First-principles data

Compound & Space group & Functional & Result \\
\hline
Li5FeF8 & Cmmm & PBE+U & volume of the unit cell (Z = 2) 292.0 Å³ \\
Ba2Zn3Si & P-6m2 & HISS+SOC & cell volume V 169.9 Å³; number of atoms in the cell 6 \\